Simulation summary

| compound | symmetry | theory | remark | result |
|---|---|---|---|---|
| BaPtZn4 | P-6m2 | r2SCAN+rVV10 | - | unit-cell volume 115.9 Å³; number of formula units Z 1 |
| cubic boron phosphide | - | DFT-r2SCAN | - | unit-cell volume (Z = 4) 93.36 Å³ |
| monoclinic Ge2PbSeTe2 | Cm | DFT-r2SCAN | - | unit-cell volume (12 atoms) 349.5 Å³; volume per atom 29.12 Å³ |
| tetragonal Al4N5Y | I4/m | DFT-PBEsol | - | unit-cell volume 194.4 Å³; number of atoms in the cell 20 |
| cubic AuIK2 | Fm-3m | DFT-PBEsol | - | unit-cell volume 538.6 Å³; number of atoms in the cell 16 |
| orthorhombic NiOS2Sr | Cmcm | DFT-r2SCAN | - | unit-cell volume (Z = 4) 342.7 Å³; volume per atom 17.13 Å³ |
| triclinic Ge2PbSi8Sn | P1 | DFT-r2SCAN | - | unit-cell volume (Z = 1) 275.1 Å³; volume per atom 22.92 Å³ |
| Ni2In3 | P-3m1 | WC | - | unit-cell volume 86.68 Å³; number of atoms in the cell 5; volume per atom 17.34 Å³ |
| triclinic F5TeTl | P1 | DFT-r2SCAN | - | unit-cell volume 130.5 Å³; number of atoms in the cell 7; volume per atom 18.64 Å³ |
| monoclinic As4Nb3 | Cm | r2SCAN+rVV10 | - | unit-cell volume (Z = 2) 259.7 Å³; volume per atom 18.55 Å³ |
| tetragonal CaMnS2 | I41/amd | DFT-PBE | - | unit-cell volume 643.5 Å³; number of atoms in the cell 32 |
| monoclinic Co5Ge2Si3 | C2/m | MACE-MPA-0 (machine-learned potential) | - | unit-cell volume (20 atoms) 223.5 Å³ |
| hexagonal PdSn | P63/mmc | r2SCAN+rVV10 | - | unit-cell volume (4 atoms) 79.39 Å³ |
| rhombohedral yttrium oxyfluoride | R-3m | DFT-r2SCAN | - | unit-cell volume (hexagonal axes, 18 atoms) 235.6 Å³ |
| hexagonal lead(II) telluride | P-6m2 | DFT-PBE | - | unit-cell volume 71.62 Å³; number of formula units Z 1 |
| trigonal neodymium(III) oxide | P-3m1 | DFT-r2SCAN | doubtful: the cell isn't fully relaxed | unit-cell volume (Z = 1) 75.86 Å³ |